DFT results

Calculations on tetragonal Sr$_{2}$BiNiO$_{6}$ (space group I4/m) with r2SCAN+U yield a Sr RMS displacement per axis at 0 K of 0.041 angstrom, a Bi RMS displacement per axis at 0 K of 0.026 angstrom, a Ni RMS displacement per axis at 0 K of 0.036 angstrom and an O RMS displacement per axis at 0 K of 0.062 angstrom. Calculations on electrons in KBiO2 (space group C2/c) with HSE06+SOC yield a (S²σ/τ)_max at T = 300 K of 3.8 ×10¹⁰ W/(m K² s), a (S²σ/τ)_max at T = 600 K of 10 ×10¹⁰ W/(m K² s) and a (S²σ/τ)_max at T = 900 K of 18 ×10¹⁰ W/(m K² s). With r2SCAN+rVV10 shifted to the HSE06 gap, we obtain for trigonal CsSrBiBr$_{6}$ (space group P312) a direct absorption onset at α = 1 μm⁻¹ of 4.37 eV, a calculated absorption onset relative to the band gap of 0.02 eV, a direct absorption onset at α = 10 μm⁻¹ of 4.54 eV, a coefficient of direct absorption for 589 nm light of 0.00 per μm and a photovoltaic efficiency limit of a 0.5 μm film from direct optical transitions of 0.0 %. Calculations on Ta3Pt (space group Pm-3n) with MACE-MPA-0 (machine-learned potential) (remark: without LO-TO splitting) yield a highest Γ-point phonon frequency of 146 cm^-1. With r2SCAN meta-GGA, we obtain for tetragonal ZnSnP$_{2}$ (space group P$\bar{4}$m2) a root-mean-square displacement of zinc along the c axis at 298 K of 0.100 angstrom, a 298 K rms displacement ⟨u_⊥c²⟩^(1/2) of zinc atoms of 0.099 angstrom, a root-mean-square displacement of tin along the c axis at 298 K of 0.088 angstrom, a 298 K rms displacement ⟨u_⊥c²⟩^(1/2) of tin atoms of 0.085 angstrom, a root-mean-square displacement of phosphorus along the c axis at 298 K of 0.085 angstrom and a 298 K rms displacement ⟨u_⊥c²⟩^(1/2) of phosphorus atoms of 0.087 angstrom. Calculations on monoclinic Ca$_{5}$N$_{2}$S$_{2}$ (space group C2/m) (T/K = 600) with r2SCAN meta-GGA yield a frequency below which phonons contribute 50% of κ$_{L}$ in 100 nm grains of 82 cm^-1 and a frequency below which phonons contribute 90% of κ$_{L}$ in 100 nm grains of 252 cm^-1. With r2SCAN meta-GGA, we obtain for Ca4Ag2Sn (space group R-3m) a N(E$_{F}$) including spin-orbit coupling of 0.28 per eV per atom. Calculations on orthorhombic CrSbO$_{4}$ (space group Cmmm) with Slack's formula on r2SCAN+U's elastic constants yield a κ$_{lat}$ at 300 K from Slack's equation of 29.2 W m⁻¹ K⁻¹. Calculations on La2OS2 (space group Pnma) (at 600 K) with r2SCAN meta-GGA yield a cubic force at classical thermal amplitudes (% of harmonic) of 22, a 4ph percentage of the scattering rate of heat-carrying modes of 9 and a wave-like tunneling share of κ$_{L}$ in percent of 14. Calculations on cubic Ba$_{2}$TaWO$_{6}$ (space group Fm$\bar{3}$m) with r2SCAN+U yield an electron density-of-states effective mass of 1.4 m0, a 300 K effective density of conduction-band states N$_{C}$ of 4.4e+19 cm^-3, an energy offset of the next same-spin conduction band of 0.84 eV, a hole effective mass of 1.5 m0, a m*$_{DOS}$,h of 3.0 m0 and a VB effective density of states at 300 K of 1.3e+20 cm^-3. With r2SCAN meta-GGA, we obtain for monoclinic CsNbO$_{3}$ (space group P2$_{1}$/c) (T/K = 300) a median heat-carrier speed in the least thermally conductive direction of 0.86 km s⁻¹ and a median relaxation time of heat-carrying phonons along the lowest-κ direction of 5.8 ps. Calculations on YOF(0001) with a Cu$_{3}$Au(111) overlayer with r2SCAN+rVV10 with HSE06 band edges yield a barrier height Φ$_{Bn}$ of 3.75 eV.